First-principles data

Calculations on LiMnAsO5 (P-1) with PBE+U (remark: other calculations of this phase find no net moment) yield a magnetic moment of 3.00 μB per formula unit.

Calculations on In19As14Te7 (P31m) with r2SCAN+rVV10 yield a magnetic moment of 0.00 μB per formula unit.

Calculations on Ni4Ga3Ge (R3) with r2SCAN yield a magnetic moment of 0.00 μB per formula unit.

Calculations on RbLiMnO2 (C2/m) with r2SCAN yield a magnetic moment of 0.00 μB per formula unit.

Calculations on manganese copper nitride (P-4m2) with PBE yield a magnetic moment of 0.00 μB per formula unit.

Calculations on Cs3CrO8 (I-42m) with AM05 (remark: another spin order may be lower) yield a magnetic moment of 1.00 μB per formula unit.

With r2SCAN, we obtain for Cs4KF5 (I4/m) a magnetic moment of 0.00 μB per formula unit.

With r2SCAN+rVV10, we obtain for Zr2Nb4In (Cmmm) a magnetic moment of 0.00 μB per formula unit.